DFT results

| compound | symmetry | theory | result |
|---|---|---|---|
| EuRu6Ga3Ge | P-6m2 | PBE+U | conventional cell volume 179.2 Å³; number of formula units Z 1 |
| RbTl2CuO2 | Pnnm | r2SCAN+rVV10 | conventional cell volume (12 atoms) 278.9 Å³ |
| HfZr5N6 | P-6m2 | PET-MAD-S 1.6 (machine-learned potential) | conventional cell volume (Z = 1) 143.3 Å³ |
| Co6BSn2 | Fm-3m | BEEF-vdW | conventional cell volume 436.0 Å³; number of atoms in the cell 36; volume per atom 12.11 Å³ |